Calculated properties

ordered AgBSe1.5S0.5 (P1) was studied in PBEsol, where its average high-frequency dielectric constant equals 7.673 and its orientationally averaged refractive index in the long-wavelength limit equals 2.770.

Within PBEsol, Sr2SnO2SeS (Cm) is found to have an average high-frequency dielectric constant of 5.653 and an orientationally averaged refractive index in the long-wavelength limit of 2.378.

Within PBEsol, Zn4S2SeTe (Amm2) (remark: doubtful) is found to have an average high-frequency dielectric constant of 7.303 and an orientationally averaged refractive index in the long-wavelength limit of 2.702.

Within PBEsol, K2TeBr3Cl3 (Cm) (on the lattice of Rb2TeBr3Cl3) is found to have an average high-frequency dielectric constant of 3.640 and an orientationally averaged refractive index in the long-wavelength limit of 1.908.